Computed values

We ran GGA-PBEsol on barium bismuth selenide (BaBi2Se6) (space group P-31m, No. 162) and found that its volume of the unit cell (9 atoms) is 288.7 Å³ and its volume per atom is 32.08 Å³.

When manganese monotelluride (space group Cmc21, No. 36) is calculated with PET-OMat-S (machine-learned potential) (remark: doubtful), the volume of the unit cell (Z = 4) is 258.6 Å³ and the volume per atom is 32.32 Å³.

When NiSe2 (space group C2/m) is calculated with r²SCAN, the volume of the unit cell (18 atoms) is 322.4 Å³.

When strontium lead titanium sulfide (SrPbTi2S6) (space group P4/mmm, No. 123) is calculated with GGA-PBEsol, the volume of the unit cell is 209.0 Å³ and the number of formula units Z is 1.

We ran LDA on B4C (space group Cm) and found that its volume of the unit cell (Z = 6) is 210.3 Å³ and its volume per atom is 7.010 Å³.

When intermetallic FePd2Rh (space group I-4m2, No. 119) is calculated with GGA-PBEsol, the volume of the unit cell is 109.4 Å³, the number of atoms in the cell is 8 and the volume per atom is 13.68 Å³.

When copper magnesium indium telluride (CuMgInTe3) (space group C2221, No. 20) is calculated with r²SCAN, the volume of the unit cell (24 atoms) is 755.3 Å³.

When CaLi2PN3 (space group C2/c, No. 15) is calculated with r²SCAN, the volume of the unit cell (56 atoms) is 602.0 Å³.